[r2SCAN] MnCoNi6 [Fm-3m]: density = 8.89 g/cc, energy relative to competing phases = 3 meV atom⁻¹, cohesive energy = 4.57 eV per atom, electronic DOS g(EF) = 0.84 per eV per atom
[r2SCAN] La3SnO6 [R-3]: density = 5.99 g/cc, energy relative to competing phases = 104 meV atom⁻¹, cohesive energy = 6.34 eV per atom
[r2SCAN] Cr5N6 [P63/mcm]: density = 5.96 g/cc
[r2SCAN] BaU2O7 [I41/amd]: density = 7.84 g/cc, energy relative to competing phases = -13 meV atom⁻¹, cohesive energy = 6.66 eV per atom
[r2SCAN] YZn3AlTi3O12 [R-3]: density = 5.35 g/cc, energy relative to competing phases = 76 meV atom⁻¹, cohesive energy = 5.85 eV per atom
[r2SCAN] RbBiSb [C2/m]: density = 5.33 g/cc, energy relative to competing phases = 41 meV atom⁻¹, cohesive energy = 2.21 eV per atom
[r²SCAN+rVV10] NaCdBi [F-43m]: density = 6.74 g/cc, energy relative to competing phases = 48 meV atom⁻¹, cohesive energy = 1.96 eV per atom, electronic DOS g(EF) = 0.01 per eV per atom
[r²SCAN+rVV10] CdSe [P3221]: density = 6.57 g/cc, energy relative to competing phases = 61 meV atom⁻¹, cohesive energy = 2.68 eV per atom [lab value: CdSe (P63mc): density 5.74 g/cm³ (300 K), cohesive energy 484 kJ/mol (heats of formation)]